Computed values

When Ba8CuIn2 (#12) is calculated with r²SCAN+rVV10, the unit cell volume (22 atoms) is 955.2 Å³.
When Ta2ZnSn (#47) is calculated with DFT-PBE, the unit-cell volume (Z = 1) is 72.72 Å³.
When Ni2Se3 (#148) is calculated with DFT-r2SCAN, the cell volume V (hexagonal axes, Z = 6) is 521.5 Å³.
When BaCu6O4 (I4122) is calculated with r²SCAN+U, the volume of the conventional unit cell is 686.4 Å³ and the number of atoms in the cell is 44.
When CdZn2Se3 (#44) is calculated with PET-MAD-S 1.6+D3(BJ) (machine-learned potential), the unit cell volume is 289.9 Å³, the number of atoms in the cell is 12 and the volume per atom is 24.16 Å³.
When In2O (#63) is calculated with DFT-r2SCAN, the conventional cell volume is 3063 Å³, the number of formula units Z is 48 and the volume per atom is 21.27 Å³.
We ran MACE-MPA-0 (machine-learned potential) on Au4GaAl3 (#123) and found that its unit-cell volume is 136.3 Å³ and its number of formula units Z is 1.
When GdMnCu4 (F-43m) is calculated with DFT-r2SCAN, the unit cell volume is 360.0 Å³ and the number of atoms in the cell is 24.
When ScInGa2O6 (P-3m1) is calculated with vdW-DF, the unit cell volume is 121.8 Å³, the number of atoms in the cell is 10 and the volume per atom is 12.18 Å³.
We ran PET-OMat-S (machine-learned potential) on VReIr6 (#187) and found that its cell volume (Z = 1) is 114.3 Å³.
We ran r²SCAN+rVV10 on FeAsTe (#14) and found that its unit cell volume is 212.4 Å³, its number of atoms in the cell is 12 and its volume per atom is 17.70 Å³.
We ran DFT-r2SCAN on Rh2GeAs (Pmn21) and found that its unit-cell volume (8 atoms) is 122.6 Å³.
When Mg3Ge2O7 (#36) is calculated with MACE-MPA-0 (machine-learned potential), the volume of the conventional unit cell (Z = 4) is 473.5 Å³ and the volume per atom is 9.865 Å³.
We ran DFT-r2SCAN on HoSbO4 (#2) and found that its unit cell volume (24 atoms) is 297.4 Å³ and its volume per atom is 12.39 Å³.
When Ti3GeO8 (#123) is calculated with MACE-MPA-0 (machine-learned potential), the volume of the unit cell is 111.6 Å³, the number of atoms in the cell is 12 and the volume per atom is 9.299 Å³.
We ran r²SCAN+rVV10 on SrPbSeS (P4/mmm) and found that its cell volume is 112.8 Å³ and its number of atoms in the cell is 4.
We ran MACE-MPA-0 (machine-learned potential) on FePd2Ag (P4/mmm) and found that its unit cell volume (Z = 1) is 61.32 Å³.
When Ag2HgSnSTe3 (#8) is calculated with PET-OMat-S (machine-learned potential), the volume of the unit cell is 517.1 Å³ and the number of formula units Z is 2.
We ran PET-MAD-S 1.6+D3(BJ) (machine-learned potential) on Sb2Se2Te (R3m) and found that its cell volume (hexagonal axes, Z = 3) is 433.4 Å³.
When BaHfPb2O6 (#99) is calculated with SevenNet-l3i5 (machine-learned potential) (remark: doubtful: it relaxed to a cell whose proportions differ from the given one's by over 8%), the conventional cell volume is 163.0 Å³ and the number of formula units Z is 1.
We ran DFT (LDA) on Pd2NCl (#115) and found that its unit-cell volume (Z = 1) is 58.08 Å³.
When CaSi2O5 (#55) is calculated with DFT-r2SCAN, the volume of the unit cell is 305.0 Å³, the number of formula units Z is 4 and the volume per atom is 9.530 Å³.
We ran DFT-r2SCAN on TlTaO4 (#13) and found that its cell volume is 154.1 Å³ and its number of formula units Z is 2.
When MnPtCoGe (#216) is calculated with DFT-HSE06, the volume of the unit cell is 223.7 Å³, the number of formula units Z is 4 and the volume per atom is 13.98 Å³.
When Al2SSeTe (#1) is calculated with PET-OMat-S (machine-learned potential), the volume of the unit cell is 137.7 Å³ and the number of atoms in the cell is 5.
When Ti2TaPd3Ge3 (#38) is calculated with DFT-PBE, the unit cell volume is 288.8 Å³ and the number of formula units Z is 2.
When Y2Rh3IrGa4 (#115) is calculated with DFT-r2SCAN, the unit cell volume is 177.9 Å³ and the number of atoms in the cell is 10.
When Sc11Mg9Ni4 (#65) is calculated with r²SCAN+rVV10, the unit cell volume (Z = 2) is 983.5 Å³.
We ran PET-MAD-S 1.6 (machine-learned potential) on GeSi7 (#146) and found that its unit cell volume (hexagonal axes) is 447.5 Å³ and its number of formula units Z is 3.
We ran DFT-PBE on GeSi3 (Pmn21) and found that its unit cell volume is 169.6 Å³, its number of formula units Z is 2 and its volume per atom is 21.20 Å³.
We ran r²SCAN+rVV10 on TlMo3Te3 (#176) and found that its unit cell volume (Z = 2) is 361.3 Å³ and its volume per atom is 25.81 Å³.
When Xe (#194) is calculated with PET-OMAD-S+D3(BJ) (machine-learned potential), the unit cell volume is 110.1 Å³ and the number of atoms in the cell is 2.